First-principles data

r²SCAN, quasi-harmonic to first order run on trigonal calcium zinc nitride CaZn2N2 in No. 164 finished: axial thermal expansivity (1/c)(dc/dT) at 300 K from the r2SCAN meta-GGA = 17.2 ppm/K